tetragonal CuIn₂PSe₂ (I-4m2, No. 119)
functional: r2SCAN+rVV10
C_v(50 K): 54.0 J/(mol K)
C_v(100 K): 97.8 J/(mol K)
C_v(200 K): 130.8 J/(mol K)
C_v(298 K): 140.4 J/(mol K)
C_v(600 K): 147.0 J/(mol K)
C_v(1000 K): 148.8 J/(mol K)

triclinic ScPSe₂S₂ (P-1, No. 2)
functional: r2SCAN+rVV10
C_v(50 K): 37.2 J/(mol K)
C_v(100 K): 78.6 J/(mol K)
C_v(200 K): 117.0 J/(mol K)
C_v(298 K): 132.0 J/(mol K)
C_v(600 K): 144.6 J/(mol K)
C_v(1000 K): 147.6 J/(mol K)

trigonal CaZn₇O₈ (P3m1, No. 156)
functional: r2SCAN
C_v(50 K): 64 J/(mol K)
C_v(100 K): 146 J/(mol K)
C_v(200 K): 261 J/(mol K)
C_v(298 K): 322 J/(mol K)
C_v(600 K): 376 J/(mol K)
C_v(1000 K): 390 J/(mol K)

tetragonal MgIrTaO₆ (P4₂nm, No. 102)
functional: r2SCAN
C_v(50 K): 20.7 J/(mol K)
C_v(100 K): 60.3 J/(mol K)
C_v(200 K): 127.8 J/(mol K)
C_v(298 K): 165.6 J/(mol K)
C_v(600 K): 206.1 J/(mol K)
C_v(1000 K): 217.8 J/(mol K)

tetragonal YZn₁₂ (I4/mmm, No. 139)
functional: r2SCAN
C_v(50 K): 121 J/(mol K)
C_v(100 K): 235 J/(mol K)
C_v(200 K): 296 J/(mol K)
C_v(298 K): 311 J/(mol K)
C_v(600 K): 321 J/(mol K)
C_v(1000 K): 324 J/(mol K)

tetragonal SrZnCl₄ (I4₁/a, No. 88)
functional: r2SCAN+rVV10
C_v(50 K): 54.0 J/(mol K)
C_v(100 K): 100.2 J/(mol K)
C_v(200 K): 132.6 J/(mol K)
C_v(298 K): 141.6 J/(mol K)
C_v(600 K): 147.6 J/(mol K)
C_v(1000 K): 148.8 J/(mol K)

TiRhBi (F-43m)
functional: r2SCAN
C_v(50 K): 21.9 J/(mol K)
C_v(100 K): 48.3 J/(mol K)
C_v(200 K): 66.0 J/(mol K)
C_v(298 K): 70.8 J/(mol K)
C_v(600 K): 73.8 J/(mol K)
C_v(1000 K): 74.4 J/(mol K)

tetragonal LuCu₂Si₂ (I4/mmm, No. 139)
functional: r2SCAN
C_v(50 K): 30.0 J/(mol K)
C_v(100 K): 66.0 J/(mol K)
C_v(200 K): 100.0 J/(mol K)
C_v(298 K): 112.0 J/(mol K)
C_v(600 K): 121.0 J/(mol K)
C_v(1000 K): 123.5 J/(mol K)

orthorhombic CsSmZnTe₃ (Cmcm, No. 63)
functional: r2SCAN+rVV10
C_v(50 K): 85.8 J/(mol K)
C_v(100 K): 126.0 J/(mol K)
C_v(200 K): 142.8 J/(mol K)
C_v(298 K): 146.4 J/(mol K)
C_v(600 K): 148.8 J/(mol K)
C_v(1000 K): 149.4 J/(mol K)

monoclinic AgPb₂Br₅ (C2/c, No. 15)
functional: r2SCAN+rVV10
C_v(50 K): 131.2 J/(mol K)
C_v(100 K): 176.8 J/(mol K)
C_v(200 K): 193.6 J/(mol K)
C_v(298 K): 196.8 J/(mol K)
C_v(600 K): 199.2 J/(mol K)
C_v(1000 K): 199.2 J/(mol K)

monoclinic ReO₂F₃ (P2₁/c, No. 14)
functional: r2SCAN+rVV10
C_v(50 K): 27.0 J/(mol K)
C_v(100 K): 56.4 J/(mol K)
C_v(200 K): 93.0 J/(mol K)
C_v(298 K): 112.2 J/(mol K)
C_v(600 K): 135.6 J/(mol K)
C_v(1000 K): 144.0 J/(mol K)

SrMnSeO6 (P312)
functional: r2SCAN+U
C_v(50 K): 21.6 J/(mol K)
C_v(100 K): 56.7 J/(mol K)
C_v(200 K): 118.8 J/(mol K)
C_v(298 K): 159.3 J/(mol K)
C_v(600 K): 203.4 J/(mol K)
C_v(1000 K): 216.9 J/(mol K)

Mn4SiO4(TeO3)Br2 (P21/m)
functional: r2SCAN+U+rVV10
C_v(50 K): 76 J/(mol K)
C_v(100 K): 159 J/(mol K)
C_v(200 K): 250 J/(mol K)
C_v(298 K): 297 J/(mol K)
C_v(600 K): 348 J/(mol K)
C_v(1000 K): 364 J/(mol K)

SbO2 (Pna21)
functional: r2SCAN
C_v(50 K): 0.35 k_B per atom
C_v(100 K): 0.95 k_B per atom
C_v(200 K): 1.82 k_B per atom
C_v(298 K): 2.27 k_B per atom
C_v(600 K): 2.77 k_B per atom
C_v(1000 K): 2.91 k_B per atom
measured: heat capacity = 114.6 J/(mol K) for Sb2O4 (298 K)

rhombohedral La₂MgMnO₆ (R-3, No. 148)
functional: r2SCAN+U
C_v(50 K): 32 J/(mol K)
C_v(100 K): 80 J/(mol K)
C_v(200 K): 155 J/(mol K)
C_v(298 K): 194 J/(mol K)
C_v(600 K): 233 J/(mol K)
C_v(1000 K): 243 J/(mol K)

tetragonal AgGaGeSe₄ (I-4, No. 82)
functional: r2SCAN+rVV10
C_v(50 K): 67.2 J/(mol K)
C_v(100 K): 118.3 J/(mol K)
C_v(200 K): 155.4 J/(mol K)
C_v(298 K): 165.2 J/(mol K)
C_v(600 K): 172.2 J/(mol K)
C_v(1000 K): 173.6 J/(mol K)